Ba2Mg4Ga3Al [P-4m2] by DFT-r2SCAN → volume of the unit cell 263.5 Å³, number of formula units Z 1